First-principles data

Task: estimate the hybrid DFT (HSE06) result for O5Pr2S2Zr2 [I4/mmm] (-3% biaxial strain in the (001) plane).
Answer: maximum local spin moment 1.901 μ_B

Task: estimate the RPBE result for Os2SiTh [Cmcm].
Answer: adsorption energy of atomic nitrogen at the GGA-RPBE level -1.37 eV

Task: estimate the DFT (r2SCAN) result for Al3FeGe2Sc3 [P-62m].
Answer: DOS(E_F) 0.16 per eV per atom

Task: estimate the r2SCAN+U result for V2O3 (vanadium trioxide) [C2/c].
Answer: shortest V–O distance 1.94 Å

Task: estimate the DFT (r2SCAN) result for HoNaO12P4 [P2_1/c].
Answer: splitting of the top two valence bands 0.00 eV

Task: estimate the hybrid DFT (HSE06) result for gillespite-type CrO10Si4Sr.
Answer: optical dielectric constant 2.57, refractive index 1.60, birefringence 0.013, normal-incidence reflectance below the band gap 0.054 and α_e 17.8 Å³ per formula unit

Task: estimate the r2SCAN with HSE06 band edges result for a Cu interstitial in BeO (beryllia) [P4_2/mnm] (remark: further charges may be stable).
Answer: (3+/2+) charge transition level above the VBM 0.14 eV, (3+/2+) charge transition level below the CBM 9.00 eV, (2+/+) charge transition level above the VBM 2.75 eV, (2+/+) charge transition level below the CBM 6.39 eV, (+/-) charge transition level above the VBM 6.91 eV and (+/-) charge transition level below the CBM 2.23 eV

Q: What does DFT-PBEsol give for Al2Ir3Zr2 [R-3m] (on the lattice of Zr2Ir3In2) (remark: without LO-TO splitting)?
A: The highest phonon wavenumber at q = 0 (without LO–TO splitting) is 256 cm^-1.

Q: What does DFT (r2SCAN) give for As2PtU [P4/nmm] (remark: doubtful)?
A: The volume per atom is 19 Å³/atom.

Task: estimate the r2SCAN+rVV10 result for Ag2Br6InNa [R3].
Answer: E above hull 26 meV/atom, cohesive energy per atom 2.81 eV per atom and density 5.00 g/cm³

Q: What does hybrid DFT (HSE06) give for ordered Sn0.5Si0.5O2 [I-4m2]?
A: The average electron effective mass is 0.33 m_0.

Task: estimate the DFT (r2SCAN) result for Sr4Zr3TiO12 [P4/mmm].
Answer: calculated electronic band gap 2.3 eV

Q: What does DFT (r2SCAN) give for SrB2O4 (strontium metaborate) [Pbcn]?
A: The E above hull is 7 meV/atom, the cohesive energy per atom is 6.56 eV per atom and the density is 3.34 g/cm³.

Q: What does DFT (r2SCAN) give for In3Se4 [R-3m]?
A: The current spin polarisation (positive for majority spin) is 0.00 %, the smallest principal plasma frequency is 1.32 eV, the largest principal plasma frequency is 3.99 eV, the resistivity–mean free path product is 38.3 10⁻¹⁶ Ω m², the ρ × λ (best axis) is 27.0 10⁻¹⁶ Ω m² and the ρ_0λ along the worst transport axis is 237.2 10⁻¹⁶ Ω m².

Task: estimate the DFT (r2SCAN) result for Ga3Ir4Mn [Pmmm].
Answer: mean net atomic charge of Mn from Bader analysis 0.98 e, mean net atomic charge of Ir from Bader analysis -0.90 e and mean net atomic charge of Ga from Bader analysis 0.88 e

Task: estimate the DFT (r2SCAN) result for Nb6PtSn [Pm-3].
Answer: magnetic ordering temperature in the mean-field approximation 43 K and width of the magnon spectrum 266 meV

Q: What does DFT (r2SCAN) give for GaLaNiPRh [P4/nmm]?
A: The formation energy is -1.0 eV per atom.

Q: What does DFT (r2SCAN) give for In11Sr3 [Immm]?
A: The a-axis plasma energy is 4.5 eV, the plasma frequency along the b axis is 4.0 eV and the c-axis plasma frequency is 4.4 eV.

Q: What does r2SCAN+rVV10 give for CsCuS3 [C2/c]?
A: The E above hull is 52 meV/atom, the cohesive energy per atom is 3.43 eV per atom and the density is 3.96 g/cm³.

Q: What does hybrid DFT (HSE06) give for C14H12CuN2O8S2 [P-1]?
A: The max. abs. magnetic moment per Cu atom (within atomic spheres) is 0.77 μ_B.

Task: estimate the DFT (r2SCAN) result for AsNiPa [P-6m2].
Answer: solar absorptance α_s (opaque) 48 %, luminous transmittance T_lum for a 10 nm thin film 20 %, width of the hyperbolic region 0.00 eV and mean interband ε″ (800–2500 nm) 35

Q: What does r2SCAN+U+rVV10 give for Tl3TiCl6 [P21/c]?
A: The mean Bader atomic volume of thallium is 30.5 Å^3, the mean Bader atomic volume of titanium is 9.6 Å^3 and the mean Bader atomic volume of chlorine is 30.3 Å^3.

Q: What does DFT (r2SCAN) give for Ac2MgZrO6 [P21/c]?
A: The E above hull is 0.0 meV/atom, the cohesive energy per atom is 6.74 eV per atom, the density is 7.99 g/cm³ and the heat of formation with spin-orbit effects included is -3.590 eV per atom.

Task: estimate the DFT (r2SCAN) result for BaY2F8 (BYF) [C2/m] (at 600 K).
Answer: cutoff frequency for 50% of the phonon heat transport 64 cm^-1 and cutoff frequency for 90% of the phonon heat transport 267 cm^-1

Q: What does DFT (r2SCAN) give for CdGeSr [Pnma]?
A: The solar absorptance α_s (opaque) is 49 %, the luminous transmittance T_lum for a 10 nm thin film is 16 %, the width of the hyperbolic region is 0.00 eV and the mean interband ε″ (800–2500 nm) is 11.

Task: estimate the DFT (r2SCAN) result for AgAu3Ba4 [Pmm2].
Answer: ħω_p 3.74 eV, RMS Fermi velocity 5.03 ×10⁵ m/s, ρ_0λ product 18.6 ×10⁻¹⁶ Ω m², plasma frequency along the direction where it is lowest 2.84 eV, ħω_p (max) 4.51 eV and figure of merit ρλ along the optimal transport axis 13.0 ×10⁻¹⁶ Ω m²

Q: What does DFT (r2SCAN) give for Al5SiTe4 [I4/m]?
A: The formation energy is -0.1 eV per atom.

Q: What does GW (G₀W₀@r2SCAN) give for Sr(SCN)2 (strontium thiocyanate) [C2/c]?
A: The calculated minimum direct band gap is 6.67 eV, the spectral weight of the quasiparticle peak at the VBM is 0.79, the quasiparticle weight at the conduction band minimum is 0.82, the calculated band gap with SOC is 6.59 eV and the calculated smallest direct gap including spin–orbit coupling (SOC) is 6.67 eV.

Q: What does r2SCAN+rVV10 give for La4N2SeTe2 [C2/m] (at 600 K)?
A: The phonon frequency below which 50% of the heat is carried for a grain size of 100 nm is 59 cm^-1 and the phonon frequency below which 90% of the heat is carried for a grain size of 100 nm is 369 cm^-1.

Task: estimate the hybrid DFT (HSE06) result for the (011) surface of PbS [Pnma] (ending in S over Pb, from the bulk band edges).
Answer: surface IP 5.1 eV
Experimentally, PbS (Fm-3m) has a surface ionisation energy of 5 eV (photoemission threshold).

Task: estimate the DFT (r2SCAN) result for AlBaNaS3 [Pnma] (at 300 K).
Answer: median phonon MFP for thermal transport 8.0 nm, median speed of heat-carrying phonons 2.1 km s⁻¹ and median lifetime of the phonons responsible for heat conduction 3.5 ps

Q: What does DFT (r2SCAN) give for Au4Ge3Sr [P4/mmm]?
A: The absorptive part of the interband relative permittivity at 3 eV is 12 and the absorptive part of the interband relative permittivity at 5 eV is 6.3.